First-principles data

Sc$_3$As$_2$Se [Immm] by r2SCAN with the coupling to phonons -> electronic heat capacity coefficient calculated with r2SCAN, after any correction for spin-orbit interaction 5.19 mJ/(mol K²)
LiB [R-3m], spin-orbit: if heavy by r2SCAN with the coupling to phonons -> electronic heat capacity coefficient calculated with r2SCAN, after any correction for spin-orbit interaction 1.24 mJ/(mol K²)
Tc$_2$Y$_2$C$_3$ [C2/m] by r2SCAN with the coupling to phonons -> electronic heat capacity coefficient calculated with r2SCAN, after any correction for spin-orbit interaction 8.76 mJ/(mol K²)
MoAlSi [P3212] by r2SCAN with the coupling to phonons -> electronic heat capacity coefficient calculated with r2SCAN, after any correction for spin-orbit interaction 5.79 mJ/(mol K²)
Ni$_4$ZrP$_2$ [P4$_2$/mnm] by r2SCAN with the coupling to phonons -> electronic heat capacity coefficient calculated with r2SCAN, after any correction for spin-orbit interaction 20.67 mJ/(mol K²)
InTaS2 [P-6m2] by Eliashberg theory (on r2SCAN's linear response, with PBEsol's spin-orbit correction) -> electronic heat capacity coefficient calculated with r2SCAN, after any correction for spin-orbit interaction 5.02 mJ/(mol K²), anisotropic Eliashberg T$_c$ (r2SCAN, with any spin-orbit correction) 1.6 K, r2SCAN electron-phonon coupling constant λ including any spin-orbit correction 0.57, T$_c$ (iso. Eliashberg, r2SCAN, incl. any SOC correction) 1.3 K, clean-limit λ$_L$ (r2SCAN, SOC-corrected where applicable) 65 nm, r2SCAN superconducting coherence length in the clean limit, including any spin-orbit correction 397 nm
Co$_2$Y$_3$B$_2$N$_3$ [I4/mmm] by r2SCAN with the coupling to phonons -> electronic heat capacity coefficient calculated with r2SCAN, after any correction for spin-orbit interaction 5.56 mJ/(mol K²)
Zr5Si3N [P63/mcm] by r2SCAN with the coupling to phonons -> electronic heat capacity coefficient calculated with r2SCAN, after any correction for spin-orbit interaction 9.92 mJ/(mol K²)
Mg$_2$Ca$_6$O [Fm$\bar{3}$m] by r2SCAN with the coupling to phonons -> electronic heat capacity coefficient calculated with r2SCAN, after any correction for spin-orbit interaction 27.92 mJ/(mol K²)
Sn$_2$BaNa [Pnma] by Eliashberg theory (on r2SCAN's linear response, with PBEsol's spin-orbit correction) -> electronic heat capacity coefficient calculated with r2SCAN, after any correction for spin-orbit interaction 2.66 mJ/(mol K²), anisotropic Eliashberg T$_c$ (r2SCAN, with any spin-orbit correction) 0.0 K, λ 0.21, superconducting T$_c$ within the isotropic approximation to Eliashberg theory 0.0 K, product λ⟨ω²⟩ of EPC constant and mean square phonon frequency in r2SCAN, with any SOC correction 27 meV², logarithmic moment ω$_{log}$ of the Eliashberg spectral function at the r2SCAN level, after any spin-orbit correction 9.0 meV
AgBaGe [Imm2] by r2SCAN with the coupling to phonons -> electronic heat capacity coefficient calculated with r2SCAN, after any correction for spin-orbit interaction 1.46 mJ/(mol K²)